compound & symmetry & system & functional & result & measured \\
\hline
Sr8PtSi2O14 & C2 & electrons & HSE06 + SOC & (PF/τ)_max (300 K) 10 ×10¹⁰ W/(m K² s); (PF/τ)_max (600 K) 12 ×10¹⁰ W/(m K² s); (PF/τ)_max (900 K) 11 ×10¹⁰ W/(m K² s) & - \\
FePS & P21/c & point defect V_S & r2SCAN with HSE06 band edges & (+1/0) donor level below the conduction band 0.23 eV; (0/−1) acceptor level below the conduction band 0.21 eV & - \\
sodium phosphide & Pmmn & - & LAK & ΔEf -0.41 eV per atom & Na3P (Na3As type, P63/mmc): formation enthalpy -32 kcal/mol \\
tetragonal LaOF & P4/nmm & - & r2SCAN meta-GGA & one-dimensional rms displacement of La atoms at 0 K 0.032 Å; one-dimensional rms displacement of O atoms at 0 K 0.057 Å; one-dimensional rms displacement of F atoms at 0 K 0.065 Å & - \\
Ta4GaSi(1 1 1) & I422 & - & r2SCAN meta-GGA & surface formation energy 2.64 J m⁻² & - \\
Ni2GeS4 & Fd-3m & +1.5% biaxial strain in the (001) plane & vdW-DF3-opt1 & mean atomic volume 16.7 A^3/atom & - \\
Cm2H4Te & R-3m & - & r2SCAN shifted to the HSE06 gap & static index of refraction (electronic only) 2.81; optical dielectric constant 7.88; refractive index n (λ = 589 nm) 3.08; optical birefringence (λ → ∞) 0.063; Δn(589 nm) 0.053; absorption threshold for vertical transitions at α = 1 μm⁻¹ 2.61 eV & - \\
C13H11ClN2O2 & P-1 & - & HSE06 hybrid DFT & calculated band-gap energy 4.20 eV & - \\
P21/m PbTi3O7(100) on Fm-3m LiI(110) & - & - & r2SCAN+rVV10 & ideal work of separation 0.39 J m⁻²; shortest distance across the interface 1.86 Å; interfacial dipole -0.87 eV & - \\
spinel ZnCr2S4 & Fd-3m & - & PBEsol+U & optical dielectric constant 9.45; ionic contribution to the dielectric constant 2.10; real part of the refractive index 3.07; birefringence Δn 0.000; sub-bandgap reflectance 0.259; electronic contribution to the polarizability 21.7 Å³ per formula unit & - \\
Ca2Pd2Si & C2/c & - & r2SCAN meta-GGA & mean atomic volume 20.8 A^3/atom & - \\
Tl2SnO3 & Pnma & - & r2SCAN meta-GGA & one-dimensional rms displacement of Tl atoms at 0 K 0.041 Å; one-dimensional rms displacement of Sn atoms at 0 K 0.032 Å; one-dimensional rms displacement of O atoms at 0 K 0.058 Å & - \\
AgBi3O6 & P2/m & - & HSEsol & ΔEf -0.82 eV per atom & - \\
CeSb & P4/mmm & - & r2SCAN+rVV10 & shortest Ce–Sb distance 3.36 Å & - \\
AuAsS2 & Pm & - & r2SCAN+D4 & calculated minimum direct energy gap 0.642 eV & - \\
ottemannite Sn2S3 & Pnma & -0.5% biaxial strain in the (001) plane & rVV10 & min. optical phonon freq. at Γ (imag. as negative) 30.83 cm⁻¹ & - \\